formula, space group, functional, net magnetisation [μB per formula unit]
CmTe2O5Br, I4/mmm, r²SCAN+rVV10, 0.00
Y3Cu2CmO8, P4mm, r²SCAN, 0.00
KCm2NbO6, C2/m, r²SCAN, 0.00
CmTaO4, P2/c, r²SCAN, 0.00